DFT results

GaPdSn (space group F-43m) was studied in DFT-r2SCAN, where its mean atomic volume equals 20.0 Å^3/atom.
AgBaMg11 (space group C2/m) was studied in DFT-r2SCAN (remark: metallic, and in good metals electrons carry most of the heat), where its K/G equals 1.81, its v_l equals 4.89 km s⁻¹, its transverse elastic wave velocity v_t equals 2.76 km s⁻¹, its Debye sound velocity v_D equals 3.07 km s⁻¹, its Debye temperature (Θ_D) equals 315 K and its minimum lattice thermal conductivity κ_min equals 0.69 W/(m·K).
Within DFT-r2SCAN, the Cd2HgO3 (01-12) surface (space group R-3m) (top layer Cd, then O, from the bulk band edges) is found to have a surface electron affinity (EA) of 4.48 eV.
Within DFT-r2SCAN, ordered In0.5Ga0.5HfNCl (space group P-3) is found to have a magnetic moment per atom of 0.00 μ_B/atom.
Calcium-site lanthanum (LaCa) in Ruddlesden-Popper Ca3O7Ti2 (site 4a at 0 0.25 0, in the growth that favours it most) was studied in r2SCAN with HSE06 band edges (remark: further charges may be stable), where its defect formation energy at mid-gap equals -1.75 eV.
Within DFT-r2SCAN, Ca2La3O14Sb3 (space group R-3m) (at 300 K) is found to have a 50% quantile of the κ_L-weighted phonon frequency distribution for a 100 nm grain size of 79 cm^-1 and a 90% quantile of the κ_L-weighted phonon frequency distribution for a 100 nm grain size of 292 cm^-1.
A random solid solution of (TaxFe1−x)2B (x = 0.25) (space group I4/mcm) was studied in DFT-r2SCAN, where its mixing energy equals 131.1 meV per atom, its mixing enthalpy interaction parameter equals 1.049 eV per shared site, its net spin magnetic moment per atom equals 1.10 μ_B/atom, its ρ equals 9.84 g/cm3 and its excess volume over the linear Vegard interpolation between end members equals 2.5 %.
CGa2Ta4 (space group Pbam) was studied in DFT-r2SCAN, where its Ta 5d partial density of states at the Fermi level per eV per Ta atom equals 0.54, its Ga 4s partial density of states at the Fermi level per eV per Ga atom equals 0.014, its Ga 4p partial density of states at the Fermi level per eV per Ga atom equals 0.12 and its C 2p partial density of states at the Fermi level per eV per C atom equals 0.045.
Within r2SCAN+rVV10, the ZrC(001)/In(101) interface is found to have an ideal work of separation of 1.66 J m⁻², a work of adhesion (lesser of the work of separation and twice the metal surface energy) of 1.03 J m⁻², a contact angle (CA) of 0 degrees and a film–substrate separation of 2.55 Å.
Within r2SCAN+rVV10 shifted to the HSE06 gap, Cs2Ni2PdS4 (space group Fmmm) is found to have a theoretical offset of the absorption onset above the band gap of 0.27 eV, a lowest photon energy with direct absorption coefficient α_dir ≥ 10 μm⁻¹ of 2.78 eV, a linear absorption coefficient (direct transitions, 589 nm) of 0.00 per μm and an ideal PCE at 0.5 μm absorber thickness (direct transitions only) of 9.7 %.
Within DFT-r2SCAN, As4Ba2Ni3 (space group Fmmm) is found to have an average partial charge on barium by Bader partitioning of 1.34 e, an average partial charge on nickel by Bader partitioning of -0.02 e and an average partial charge on arsenic by Bader partitioning of -0.66 e.
Within DFT-r2SCAN, Fe3Ni2Pd4 (space group C2/m) is found to have a ρ of 9.928 g/cm3, an average nearest-neighbor distance ⟨d_NN⟩ of 2.577 Å, a unit-cell parameter a of 8.319 Å, a lattice parameter b of 3.798 Å, a unit-cell parameter c of 7.888 Å and a β angle of the conventional unit cell of 107.5 degrees.
A15 GeNb3 was studied in DFT-r2SCAN, where its shortest Nb–Nb bond length equals 2.57 Å and its d_NN(Nb–Ge) equals 2.88 Å.
Within r2SCAN+rVV10, AgNaTe3Zr (space group P2_1/m) is found to have a Zr-site V_zz of -3.56 ×10²¹ V/m², an EFG asymmetry (Zr) of 0.40, a magnitude of the Zr quadrupole coupling constant of 15.1 MHz and a highest ν_NQR(Zr) of 4.41 MHz.
Within Hartree-Fock, bismuth-site tin (SnBi) (site 2 of 2) in Bi4GeSe7 (space group P-3m1) (1 in 12) is found to have a net spin magnetisation per cell of 1 μ_B and a highest spin magnetic moment among all atomic sites of 0.323 μ_B.
monoclinic La2Si2O7(011) on an orthorhombic SrTa2O6(100) substrate was studied in r2SCAN+rVV10 with HSE06 band edges, where its hole barrier from La2Si2O7 into SrTa2O6 equals 0.57 eV and its electron barrier from SrTa2O6 into La2Si2O7 equals 2.72 eV.